formula & symmetry & theory & unit cell volume [Å³] & number of atoms in the cell \\
\hline
monoclinic SnAg4 & #12 & GAM & 199.5 & 10 \\